Formula	Symmetry	Theory	Bulk modulus [GPa]
Nb4Ru5Pt	C2/m	r2SCAN	256
Y2OS2	C2/m	r2SCAN	67
LaAu4Ga3	P4/mmm	r2SCAN	100
HgHfF6	Fm-3m	PET-MAD-S 1.6 (machine-learned potential)	72
CaMn2Si2	I4/mmm	r2SCAN	71
Ga3AlSeS5	Cm	PET-OMat-S (machine-learned potential)	28
CaYSeS	R3m	PBEsol	74
Al2WO6	P42/mnm	r2SCAN	241
La2Pt2Sb	P4/mbm	r2SCAN	92
Zr4GaN2	Cmcm	r2SCAN	176